Calculated properties

Q: What does r²SCAN give for wurtzite-derived GeMgN<sub>2</sub>?
A: The powder d<sub>eff</sub> is 1.76 pm/V, the max. d<sub>SHG</sub> (all polarizations parallel) is 2.06 pm/V and the Miller's ratio is 0.037 pm/V.

Q: What does r²SCAN give for Cu<sub>2</sub>Ga<sub>2</sub>SSe<sub>3</sub> (C2)?
A: The powder d<sub>eff</sub> is 42.4 pm/V, the max. d<sub>SHG</sub> (all polarizations parallel) is 65.3 pm/V and the Miller's ratio is 0.086 pm/V.